Simulation summary

RbAgHfTe3 (space group P21/m, no. 11)
functional: r2SCAN+rVV10
unit cell volume: 381.2 Å³
number of formula units Z: 2

A15 Nb3Al (space group Pm-3n)
functional: r²SCAN
unit cell volume (Z = 2): 139.4 Å³
volume per atom: 17.42 Å³